DFT results

[r²SCAN] Rh4AgGa5 (space group P4/mmm, No. 123): imaginary part of the dielectric constant due to interband transitions at 0.5 eV = 43, imaginary part of the dielectric constant due to interband transitions at 0.75 eV = 44, imaginary part of the dielectric constant due to interband transitions at 1 eV = 43, imaginary part of the dielectric constant due to interband transitions at 1.25 eV = 38, imaginary part of the dielectric constant due to interband transitions at 1.5 eV = 30, imaginary part of the dielectric constant due to interband transitions at 2 eV = 17
[PBEsol] Y4Sb3O (space group P4/nmm, No. 129): computed E_gap = 0.00 eV
[r²SCAN] Nb2Co2GaSb (space group I-42d, No. 122) (remark: without LO-TO splitting): ω_max(Γ) = 296 cm-1
[r²SCAN] YCo5P2 (space group Immm, No. 71): occupation n_4d per Y atom = 2.3, DOS-weighted average of E − EF over occupied Y 4d states = -2.93 eV, occupation n_3d per Co atom = 7.9, DOS-weighted average of E − EF over occupied Co 3d states = -2.09 eV, occupation n_3p per P atom = 3.7, DOS-weighted average of E − EF over occupied P 3p states = -5.41 eV
[PET-OMat-S (machine-learned potential)] La2NiZn (space group Amm2, No. 38), at 4.5 gigapascals: frequency of the lowest Γ-point optical mode (negative values denote imaginary frequencies) = 64.09 cm-1
[RPA@r²SCAN] Sr2ZnO2ClBr (space group I4mm, No. 107): ΔEf = -2.53 eV atom⁻¹
[r²SCAN] CuTi4N2S (space group P-6m2, No. 187): asymmetry parameter η of the S EFG tensor = 0.00, modulus of the sulfur nuclear quadrupole coupling e²Qq/h = 6.11 MHz, highest S NQR frequency = 3.06 MHz
[r²SCAN+U] YCo3O6 (space group C2/m, No. 12), at T = 600 K: cutoff frequency for 50% of the phonon heat transport in 100 nm grains = 195 cm-1, cutoff frequency for 90% of the phonon heat transport in 100 nm grains = 358 cm-1